Computed values

ordered Zr0.5Ti0.5Ni2 [Cmmm]
functional: PET-OMat-S (machine-learned potential)
unit-cell volume (12 atoms): 161.6 Å³

Al3P2As [Immm]
functional: DFT (PBEsol)
unit cell volume (12 atoms): 199.9 Å³

ordered Sr0.5Ca0.5Hg2 [Cm]
functional: r2SCAN-L
unit cell volume (12 atoms): 331.2 Å³

BiCdS2Br [C2/m]
functional: DFT (PBE)
volume of the unit cell (Z = 4): 522.4 Å³
volume per atom: 26.12 Å³

Ba4NiPt [P2/m]
functional: HSE06 hybrid DFT
unit cell volume (Z = 1): 271.0 Å³

PbGe2SiO8 [P3m1]
functional: AM05
volume of the conventional unit cell: 276.0 Å³
number of atoms in the cell: 12

CePtAl4 [Cmcm]
functional: r2SCAN meta-GGA
unit cell volume (Z = 4): 455.5 Å³
volume per atom: 18.98 Å³

TcGe63 [P-43m]
functional: r2SCAN meta-GGA
unit-cell volume: 1462 Å³
number of formula units Z: 1

ReSTe [F-43m]
functional: HSE06 hybrid DFT
cell volume: 1022 Å³
number of atoms in the cell: 48
volume per atom: 21.29 Å³

Sr3Ni6Si2P4 [Immm]
functional: r2SCAN meta-GGA
volume of the unit cell (30 atoms): 498.0 Å³
volume per atom: 16.60 Å³

La2ICl2 [C2/m]
functional: r2SCAN+rVV10
volume of the conventional unit cell: 664.8 Å³
number of formula units Z: 4

LaPdInGa2 [Imm2]
functional: SevenNet-l3i5 (machine-learned potential)
conventional cell volume (10 atoms): 220.2 Å³

barium calcium tungsten oxide [I4/m]
functional: r2SCAN+rVV10
unit cell volume (20 atoms): 293.2 Å³

Mg2HgZn5Se8 [P3m1]
functional: PET-OMat-S+D3(BJ) (machine-learned potential)
conventional cell volume: 387.9 Å³
number of formula units Z: 1
volume per atom: 24.25 Å³

indium monoantimonide-I
functional: DFT (PBEsol)
unit-cell volume: 277.2 Å³
number of atoms in the cell: 8

BaLa2CdO5 [I4/mcm]
functional: r2SCAN meta-GGA
unit cell volume: 590.8 Å³
number of atoms in the cell: 36